Computed values

Task: estimate the MEAM (force field) result for Fe6Co5Ni [Pmmm].
Answer: unit-cell volume 139.6 Å³ and number of atoms in the cell 12